First-principles data

Calculations on MgI2 (space group Pbcn) with r2SCAN+rVV10 yield a total magnetic moment per formula unit of 0.00 μB.
Calculations on triclinic Li2Mo3S4 (lithium molybdenum sulfide) (space group P-1, #2) with r2SCAN yield a total magnetic moment per formula unit of 0.00 μB.
Calculations on Cu3V2O8 (space group P21/c) with r2SCAN yield a total magnetic moment per formula unit of 0.00 μB.
With r2SCAN+U, we obtain for orthorhombic Ca2Cu3O5 (calcium copper oxide) (space group Cmmm, #65) a total magnetic moment per formula unit of 0.00 μB.
With WC, we obtain for cubic CaMnCr4Se8 (calcium manganese chromium selenide) (space group F-43m, #216) (remark: another spin order may be lower) a total magnetic moment per formula unit of 17.00 μB.
Calculations on tetragonal Bi2TmO4Br (space group P4/mmm, #123) with HISS (remark: doubtful: the run may have ended in a false, metastable or unconverged electronic or spin state; other calculations of this phase find no net moment) yield a total magnetic moment per formula unit of 2.0 μB.
Calculations on monoclinic RbMn4O8 (rubidium manganese oxide) (space group P2/m, #10) with r2SCAN (remark: the magnetic order is undecided) yield a total magnetic moment per formula unit of 1.00 μB.
Calculations on orthorhombic Hf4O (hafnium oxide) (space group Cmce, #64) with r2SCAN yield a total magnetic moment per formula unit of 0.00 μB.
With PBE, we obtain for cubic Ca3Ir4Si4 (calcium iridium silicide) (space group I-43m, #217) a total magnetic moment per formula unit of 0.00 μB.
Calculations on orthorhombic La3FeAl2O9 (lanthanum iron aluminum oxide) (space group Cmmm, #65) with AM05 (remark: another spin order may be lower) yield a total magnetic moment per formula unit of 4.20 μB.
With r2SCAN, we obtain for orthorhombic La2NiGaSi2 (lanthanum nickel gallium silicide) (space group Imm2, #44) a total magnetic moment per formula unit of 0.00 μB.
Calculations on tetragonal Ga8Be3GeSi2B2As16 (space group P-4, #81) with r2SCAN yield a total magnetic moment per formula unit of 0.00 μB.
Calculations on tetragonal HfOS (space group I4/m, #87) with r2SCAN+rVV10 yield a total magnetic moment per formula unit of 0.00 μB.
Calculations on PtGaAl (space group F-43m) with r2SCAN yield a total magnetic moment per formula unit of 0.00 μB.
With r2SCAN, we obtain for tetragonal intermetallic TaNi5Zn2 (space group P4/mmm, #123) a total magnetic moment per formula unit of 0.00 μB.
Calculations on monoclinic Zn4MnSe5 (zinc manganese selenide) (space group Cm, #8) with r2SCAN yield a total magnetic moment per formula unit of 0.00 μB.